Ti5Al3 (space group Cmmm) / r2SCAN meta-GGA / conventional cell volume 262.1 Å³ / number of formula units Z 2 / volume per atom 16.38 Å³
K4Ac3PaSe8 (space group R-3m) / r2SCAN+rVV10 / volume of the conventional unit cell (hexagonal axes) 1580 Å³ / number of atoms in the cell 48